Formula, Space group, System, Method, Result
Sr4SbAsBr2, I-4m2, -, SevenNet-0 (machine-learned potential), bulk modulus 40 GPa
RbCuSiS₃, C2/c, -, r²SCAN+rVV10, density 3.40 g/cm³; energy above competing phases 29 meV/atom; cohesive energy 4.09 eV/atom
Bi₃TiSbO₉, P2₁, -, r²SCAN, electron density of states mass 3.7 m_e; effective density of conduction states at 300 K 1.8e+20 per cm³; distance to the next conduction band 0.00 eV; hole mass 5.0 m_e; hole density of states mass 10 m_e; effective density of valence states at 300 K 8e+20 per cm³
Y₃NiGa₁₀, Pmmm, -, r²SCAN, field gradient Vzz (Ni) -0.81 ×10²¹ V/m²; field gradient's asymmetry (Ni) 0.11; quadrupole coupling size (Ni) 3.17 MHz; highest NQR line (Ni) 1.59 MHz
In₃Al₄P₇, R3m, -, PET-OMAD-S (machine-learned potential), shear modulus (Hill average) 34.89 GPa; Young's modulus (Hill average) 90.53 GPa; elastic constant C11 127.6 GPa; elastic constant C12 51.31 GPa; elastic constant C13 42.70 GPa; elastic constant C33 141.0 GPa
chalcopyrite copper aluminum diselenide, -, "ε_[110] = +0.75%, uniaxial", PET-OMat-S (machine-learned potential), lowest optical phonon at the zone centre (negative if imaginary) 55.58 cm⁻¹
LaNpO₂S, P3m1, -, r²SCAN, effective density of valence states at 300 K 1.2e+21 per cm³; distance to the next valence band of its spin 0.00 eV; distance to the valence top of the other spin 2.38 eV
La2Pd2In, Cmmm, -, r²SCAN, unscreened plasma energy of free electrons 3.57 eV; least unscreened plasma energy over polarisations 2.88 eV; lowest plasmon 11.02 eV; plasmonic quality −ε1/ε2 at 633 nm 0.08; sunlight absorbed by an opaque piece 46 %; daylight through a 10 nm film 33 %
CaMg₃Ag₂, P6/mmm, -, r²SCAN, resistivity times mean free path along worst axis 16.4 ×10⁻¹⁶ Ω m²
Ni₄Au, R3̄m, at p = 2 GPa, r²SCAN, lowest optical phonon at the zone centre (negative if imaginary) 55.57 cm⁻¹
K₂LiAlP₂, Ibam, "oxygen at the phosphorus position, in the growth limit that most favours this defect", r²SCAN with HSE06 band edges, formation energy with Fermi level at valence band top (charge +1) 0.12 eV
ThHTeBr, R3m, -, r²SCAN+rVV10 shifted to the HSE06 gap, refractive index at 589 nm (across c) 2.94; refractive index at 589 nm (along c) 2.70